First-principles data

At the r2SCAN+rVV10 shifted to the HSE06 gap level, Rb2LiPSe4 [Fddd] shows a long-wavelength limit of the optical refractive index n∞ of 2.05, a high-frequency dielectric constant ε∞ of 4.21, a real part of the complex refractive index at 589 nm of 2.15, a long-wavelength birefringence of 0.012, a birefringence Δn at 589 nm of 0.024 and an E_onset (direct absorption, α = 1/μm) of 2.97 eV.